Computed values

- Cu2SeS in P-4m2: G0W0 from r²SCAN inelastic mean free path (IMFP) of 5 eV electrons from G₀W₀ 4.7 nm, G0W0 hole lifetime at 2 eV 2.2 fs, G0W0 hole inelastic mean free path at 2 eV 0.6 nm